NaPbIrH$_{6}$ (sodium lead iridium hydride) in F$\bar{4}$3m, no. 216, Sb$_{Pb}$ defect, 1 in 4 / r²SCAN (remark: doubtful: the result may have an error that comes from the set-up or the analysis) / doped-site bond distance d$_{avg}$, averaged over the 12 nearest neighbours: 2.620 Å